We ran r2SCAN on HfZrTa2N4 (Pmm2, #25) and found that its unit cell volume (8 atoms) is 89.24 Å³.